Sc4In2CN (P-3m1) was studied in r2SCAN, where its principal EFG component Vzz at the In site equals -30.1 ×10²¹ V/m², its In quadrupolar asymmetry parameter ηQ equals 0.00, its magnitude of CQ(In) equals 561 MHz, its max. NQR freq. (In) equals 93.5 MHz, its principal EFG component Vzz at the C site equals 0.55 ×10²¹ V/m² and its C quadrupolar asymmetry parameter ηQ equals 0.00. Within r2SCAN+rVV10, BeSiAsP (I212121) (no spin) is found to have a computed direct band gap of 1.32 eV. A (21-34) slab of ordered BaTe0.5Se0.5 (R-3m, no. 166) (top layer Ba2TeSe, then Ba2TeSe, from the bulk band edges) was studied in r2SCAN+rVV10, where its surface electron affinity (EA) equals 2.52 eV. A (001) slab of perovskite CaMnO3 (Pnma, no. 62) (top layer 2 O, then O, from the bulk band edges) was studied in HSE06, where its valence band maximum below the vacuum level equals 7.34 eV. Within r2SCAN+rVV10, TaN (10-11) (P-62m) with a cubic SrPd2 (110) overlayer is found to have an ideal work of separation (W_sep) of 2.61 J m⁻², a minimum distance across the interface d_min of 2.07 angstrom and a contact potential difference of -0.23 eV. Hf1 Mo1 O4 (I41/amd, no. 141) was studied in r2SCAN+U, where its magnetic moment at the Mo site equals 1.31 μ_B. Within HSE06, a phosphorus atom occupying a silicon site in a-O63.64La18.18Si18.18 (remark: this method failed its lab check; a learned potential made the glass; the carrier often lies away from the defect) is found to have a SD of the (+1/0) level above EV over sites of 0.33 eV and a SD of the (0/-1) level above EV over sites of 0.62 eV. ordered Sn0.625Si0.375 (P-43m, no. 215) was studied in PBEsol, where its lowest zone-center optical phonon frequency (negative if imaginary) equals 49.38 cm^-1.